molybdenum (Mo) (space group P63/mmc); DFT (PBEsol); unit-cell volume (2 atoms) 31.23 Å³; volume per atom 15.61 Å³